Task: estimate the r2SCAN result for Co$_{68}$Ta$_{20}$W$_{12}$ metallic glass (remark: a learned potential made the glass; some cells are partly ordered).
Answer: density ρ 12.8 g/cc

Q: What does r2SCAN give for the ScPtAl (001) surface [#62] (terminated by Sc over Pt)?
A: The specific surface energy is 1.72 J/m2.

Task: estimate the GW (G0W0 from HSE06) result for CuGeF6 [P-1] (-1% biaxial strain in the (001) plane).
Answer: calculated band gap E$_g$ 8.58 eV

Q: What does r2SCAN give for SrYAgSe$_2$S [#63]?
A: The static dielectric constant is 16.5.

Task: estimate the r2SCAN result for Fe$_5$Ir$_7$ [#65].
Answer: G-modulus 135 GPa, elastic modulus 347 GPa, Poisson's ratio 0.28, density ρ 16.8 g/cc, incompressibility K 263 GPa and universal anisotropy factor A$_U$ 0.56

Q: What does MS-PBEl give for Ru$_2$NiAl$_3$ [#123]?
A: The cell volume per atom is 12.9 Å³ per atom.

Task: estimate the r2SCAN result for LaRh$_2$Si$_2$ [#139].
Answer: mean Bader basin volume V$_{Bader}$ of La 20.3 Å^3, mean Bader basin volume V$_{Bader}$ of Rh 18.9 Å^3 and mean Bader basin volume V$_{Bader}$ of Si 15.0 Å^3

Task: estimate the r2SCAN result for CuNi [#187] (1/1 superlattice).
Answer: density of states within about 0.4 eV of the Fermi energy 1.023 states/eV per atom

Task: estimate the r2SCAN+rVV10 with HSE06 band edges result for samarium on the silver site in AgMg$_2$InTe$_4$ [#121] (remark: further charges may be stable).
Answer: 0–0 transition energy for hole capture starting from charge state +1 1.45 eV, relaxation energy E$_{rel}$ (hole capture, initial charge +1) 0.13 eV, free-to-bound emission peak (radiative hole capture, initial q = +1) 1.32 eV and spectral width of the emission at T = 300 K (h⁺ capture, initial q = +1) 0.19 eV

Q: What does r2SCAN give for the NbSiO$_4$ (110) surface [#141]?
A: The specific surface energy is 1.12 J/m2.

Q: What does r2SCAN give for Rh$_2$PdIn$_4$ [#139]?
A: The 11 component of the elastic stiffness tensor in Voigt notation is 162 GPa, the 12 component of the elastic stiffness tensor in Voigt notation is 120 GPa, the 13 component of the elastic stiffness tensor in Voigt notation is 110 GPa, the 33 component of the elastic stiffness tensor in Voigt notation is 184 GPa, the 44 component of the elastic stiffness tensor in Voigt notation is 63.0 GPa and the 66 component of the elastic stiffness tensor in Voigt notation is 73.0 GPa.

Task: estimate the r2SCAN+U result for Sr2PbO4-type manganese(II) orthogermanate (600 K).
Answer: 50% thermal conductivity accumulation frequency at 100 nm grain size 114 cm⁻¹ and 90% thermal conductivity accumulation frequency at 100 nm grain size 331 cm⁻¹